First-principles data

We ran r2SCAN+SOC on the Zr-Cu-Zn compound ZrCu₂Zn in Fm3̄m and found that its conventional cell volume is 233.7 Å³, its number of atoms in the cell is 16 and its volume per atom is 14.61 Å³. We ran r2SCAN+U on cesium cobalt protactinium oxide (CsCo₂PaO₆) in Cmcm and found that its unit cell volume is 715.6 Å³ and its number of atoms in the cell is 40. We ran PET-OMAD-S (machine-learned potential) on the Sr-Ag-Sn compound SrAgSn in Imm2 and found that its unit-cell volume (Z = 4) is 314.0 Å³. When half-Heusler HfPtSn is calculated with r2SCAN, the volume of the unit cell (Z = 4) is 255.4 Å³. We ran PBEsol on Co4Ga3Ge in P4/mmm and found that its unit cell volume is 92.67 Å³ and its number of atoms in the cell is 8. We ran HSE06 on TaWMo₂Ge₄Si₄ in Imm2 and found that its conventional cell volume is 344.6 Å³, its number of formula units Z is 2 and its volume per atom is 14.36 Å³. We ran optB86b-vdW on Pb₄AsSbBr₂ in P2/m and found that its unit cell volume is 254.7 Å³ and its number of formula units Z is 1. We ran r2SCAN+rVV10 on SrBiS2F in P4/nmm and found that its unit cell volume is 225.8 Å³ and its number of atoms in the cell is 10. We ran r2SCAN on TaW5Pt2 in P-4m2 and found that its unit cell volume (8 atoms) is 128.1 Å³ and its volume per atom is 16.01 Å³. When ZnCd3Se4 in P-43m is calculated with Stillinger-Weber (force field), the unit-cell volume is 211.2 Å³ and the number of formula units Z is 1. We ran PBEsol on UAl3 in Pm-3m and found that its unit cell volume is 75.42 Å³ and its number of formula units Z is 1. When the Fe-Pt-Zn compound FePt₃Zn₂ in P4/mmm is calculated with PBEsol, the cell volume (Z = 1) is 83.52 Å³.